{"formula": "CoNi3Si4", "sg": "Pm", "case": "(011)-oriented surface", "xc": "DFT-r2SCAN", "remark": "on the first side of (011), with the saddle 0.24 eV below the gas", "kinetic barrier to dissociative adsorption of NH3 gas with the r2SCAN meta-GGA [eV]": 0.00}
{"formula": "ThHg2", "sg": "P63/mmc", "case": "(10-12) surface", "xc": "DFT-r2SCAN", "remark": "on (10−12), with the saddle 0.26 eV below the gas", "kinetic barrier to dissociative adsorption of NH3 gas with the r2SCAN meta-GGA [eV]": 0.00}